compound	space group	method	remark	effective mass of electrons [mₑ]
ordered GaSe1.75S0.25	#1	r2SCAN	-	0.26
CoRhTiSe4	#8	r2SCAN	-	0.54
tantalum(V) oxide	#51	r2SCAN	-	0.60
In7P6As	#160	PBEsol	doubtful: the gap is so narrow that the bands may be inverted	0.03
ordered Sn0.25Ge0.125Si0.625	#25	HSE06	-	0.27
BaAl2Hf2O8	#147	HSE06	-	0.50
Ba2DyAg5S6	C2/m	r2SCAN	-	0.56
KScCrBr6	C2/c	r2SCAN+U+rVV10	-	23.00